crystal  space group  method  result
Ir2PdS4  Pnma  HSE  theoretical VBM–CBM gap 1.22 eV
TiZr3C  Pm-3m  r2SCAN+D3(BJ)  volume 18.8 A^3/atom
SnScAuTe3  Cmcm  r2SCAN+rVV10  Sn 5p orbital occupancy per atom 1.9; Te 5s orbital occupancy per atom 1.8; centroid of the occupied Te 5s PDOS (E_F = 0) -11.68 eV; Te 5p orbital occupancy per atom 4.5; centroid of the occupied Te 5p PDOS (E_F = 0) -3.14 eV
AuMoTi2(001) surface  P4/mmm  r²SCAN  DFT-r2SCAN adsorption energy of atomic hydrogen -0.95 eV; DFT-r2SCAN OH adsorption energy -1.873 eV; r2SCAN adsorption energy of H relative to that of OH 0.92 eV